{"formula": "Ba2CaTeO6", "sg": "Fm-3m", "case": "Ca vacancy, in the growth that favours it most", "xc": "r2SCAN with HSE06 band edges", "formation energy at the VBM for charge state -1 [eV]": 3.66, "formation energy at the VBM for charge state -2 [eV]": 4.83}
{"formula": "copper silver sulfide (AgCuS)", "sg": "Pnma", "case": "Cl substitutional on S, in the growth limit that most favours this defect", "xc": "r2SCAN with HSE06 band edges", "formation energy at the VBM for charge state +1 [eV]": 0.70, "formation energy at the VBM for charge state 0 [eV]": 1.70, "formation energy at the VBM for charge state -1 [eV]": 2.47}
{"formula": "MgGeAs2", "sg": "I-42d", "case": "As vacancy, in the growth that favours it most", "xc": "r2SCAN with HSE06 band edges", "formation energy at the VBM for charge state -3 [eV]": 6.78}
{"formula": "BaMg₅As₄", "sg": "P-3m1", "case": "interstitial H atom, in the growth limit that most favours this defect", "xc": "r2SCAN with HSE06 band edges", "formation energy at the VBM for charge state +1 [eV]": 0.87, "formation energy at the VBM for charge state -1 [eV]": 1.97}